Compound; Space group; Case; Functional; Remark; Result; experiment
Au4Pd3Sr2; Fmmm, no. 69; -; DFT-r2SCAN; elastically unstable; "elastic constant C11 130 GPa; elastic constant C12 61.3 GPa; elastic constant C13 52.1 GPa; elastic constant C22 129 GPa; elastic constant C23 63.8 GPa; elastic constant C33 171 GPa"; -
rock salt barium oxide; -; -; DFT-r2SCAN; -; "lattice constant a 5.542 angstrom; density 5.982 g/cm^3; average distance from each atom to its closest neighbor 2.771 angstrom; average distance d_avg from Ba to the 6 nearest atoms 2.771 angstrom"; a = 5.539 Å (NaCl type, 298 K), density 5.992 g/cm³ (cubic, single crystal, 298 K)
Cu5Sc6Ge; Immm, no. 71; -; DFT-r2SCAN; -; "elastic constant C44 53.3 GPa; elastic constant C55 23.2 GPa; elastic constant C66 60.9 GPa"; -
IrAlInO6; P-31c, no. 163; -; DFT-r2SCAN; -; "hull distance 42 meV/atom; cohesive energy per atom 5.08 eV atom⁻¹; density 7.26 g/cm^3; SOC-corrected formation energy -1.736 eV atom⁻¹"; -
Fe6Ti5Zr; Cmmm, no. 65; -; DFT-r2SCAN; -; DOS at E_F 0.19 per eV per atom; -
scheelite-type calcium tungstate; -; -1.5% strain applied along the [001] axis; optB88-vdW; -; calculated electronic band gap 4.06 eV; -
CaMn2O10P2; Fddd, no. 70; -; r2SCAN+U; -; "band-gap shift per unit pressure 15.2 meV/GPa; calculated ∂E_g/∂(ln V) -2.14 eV; calculated direct band gap deformation potential ∂E_g,dir/∂ln V -2.43 eV; logarithmic derivative of the magnetic moment with respect to volume 0.45; bulk modulus B 140 GPa"; -
Pt4MoNb; Pmmm, no. 47; -; PBEsol+DMFT; -; "largest persistent d-electron local moment in the paramagnet 0.134 μ_B; maximum equal-time d-shell moment 1.791 μ_B; quasiparticle mass enhancement 1/Z 1.077"; -
YCd4O10B3; Cm, no. 8; -; DFT-r2SCAN; -; crystal cohesive energy 5.32 eV atom⁻¹; -
PtRu2Zr3; P4/mmm, no. 123; -; OFR2; doubtful; D(E) averaged from about 0.2 eV below to about 0.2 eV above E_F 0.642 states/eV per atom; -
C17H18N2O; P-1, no. 2; -; r2SCAN+rVV10; -; "carbon 2p occupation number per atom 2.8; barycentre of the filled part of the C 2p band referenced to the valence band edge E_v -5.01 eV; hydrogen 1s occupation number per atom 0.7; barycentre of the filled part of the H 1s band referenced to the valence band edge E_v -5.30 eV; oxygen 2p occupation number per atom 4.6; barycentre of the filled part of the O 2p band referenced to the valence band edge E_v -3.86 eV"; -
IrMo3Te5; P-1; no spin; r2SCAN+rVV10; -; formation energy -0.26 eV atom⁻¹; -
Fe4MnSr5O10; Fmmm, no. 69; -; r2SCAN+U; -; "b-axis hole effective mass 0.41 m_0; hole mass along the a-axis 7.3 m_0"; -
BeBiKF6; P21/m, no. 11; -; DFT-r2SCAN; -; "b-axis hole effective mass 5.3 m_0; hole effective mass at 17° from [101] 6.8 m_0; hole effective mass at 11° from [10−1] 17 m_0"; -
Tl3WI2Cl6; P-1; -; r2SCAN+U+rVV10; -; magnetic moment 0.08 μ_B/atom; -
SmCoSe2O6Cl; P-1, no. 2; -; r2SCAN+U; -; "samarium 5d occupation number per atom 1.1; barycentre of the filled part of the Sm 5d band referenced to the valence band edge E_v -3.46 eV; cobalt 3d occupation number per atom 7.2; barycentre of the filled part of the Co 3d band referenced to the valence band edge E_v -2.45 eV; selenium 4p occupation number per atom 2.1; barycentre of the filled part of the Se 4p band referenced to the valence band edge E_v -5.02 eV"; -